r2SCAN+rVV10 gives hexagonal Ti5Si3(10-10) grown on tetragonal HfSiS(001) an interface separation energy of 2.69 J m⁻², a shortest distance across the interface of 2.46 Å and a Φ(film) − Φ(substrate) of -0.93 eV.